First-principles data

When CuAg2Sn (C2/m) is calculated with PET-OMAD-S (machine-learned potential), the conventional cell volume (8 atoms) is 134.2 Å³. When Mg3ZnGa2Al3 (P-62m) is calculated with vdW-DF3-opt1, the volume of the conventional unit cell (Z = 1) is 160.7 Å³ and the volume per atom is 17.85 Å³. We ran DFT-PBE on Sr2RuH6 (Fm-3m) and found that its cell volume V is 443.2 Å³ and its number of formula units Z is 4. We ran PET-OMAD-S (machine-learned potential) on MoSiC2 (R3m) and found that its volume of the unit cell (hexagonal axes, Z = 3) is 137.1 Å³ and its volume per atom is 11.43 Å³. We ran DFT (r2SCAN) on Zr2Mn3Ir (R-3m) and found that its unit cell volume (hexagonal axes) is 293.9 Å³ and its number of formula units Z is 3. When Y2Mg7OsAu8Sn9 (Imm2) is calculated with DFT-PBEsol, the conventional cell volume is 1219 Å³, the number of atoms in the cell is 54 and the volume per atom is 22.57 Å³. We ran DFT-PBEsol on ordered Rb0.5K0.5TlCl2 (P2/m) and found that its volume of the unit cell (8 atoms) is 258.5 Å³ and its volume per atom is 32.31 Å³. We ran r²SCAN+rVV10 on In3P (R-3m) and found that its unit cell volume (hexagonal axes) is 289.4 Å³ and its number of atoms in the cell is 12. We ran SCAN+rVV10 on bcc indium and found that its volume of the conventional unit cell is 52.58 Å³, its number of atoms in the cell is 2 and its volume per atom is 26.29 Å³. We ran DFT (r2SCAN) on Hf6OsAl2 (P-62m) and found that its cell volume (9 atoms) is 180.1 Å³ and its volume per atom is 20.01 Å³. When Y4Rh9Si5 (R-3m) is calculated with DFT (r2SCAN), the unit-cell volume (hexagonal axes) is 879.1 Å³ and the number of formula units Z is 3. When DyMn4Al8 (I4/mmm) is calculated with DFT (r2SCAN), the volume of the unit cell is 401.4 Å³, the number of atoms in the cell is 26 and the volume per atom is 15.44 Å³. When TiGe3Si8N16 (Pm) is calculated with hybrid DFT (HSE06), the cell volume is 310.5 Å³ and the number of formula units Z is 1. When SrZnOS (P63mc) is calculated with r²SCAN+rVV10, the cell volume V (8 atoms) is 153.3 Å³ and the volume per atom is 19.16 Å³. When Al3ScO6 (R-3) is calculated with DFT (r2SCAN), the unit cell volume (hexagonal axes) is 579.5 Å³ and the number of atoms in the cell is 60. When Pd2Ni4Zn5Cd (I4/mmm) is calculated with SevenNet-0 (machine-learned potential), the cell volume V is 323.9 Å³, the number of formula units Z is 2 and the volume per atom is 13.50 Å³.